Crystal & Space group & Method & Density [g cm⁻³] & Formation energy with respect to competing phases [meV per atom] & Atomization energy per atom [eV per atom] \\
\hline
rhombohedral TlBiSe2 & R-3m & r2SCAN+rVV10 & 8.05 & -61 & 3.08 \\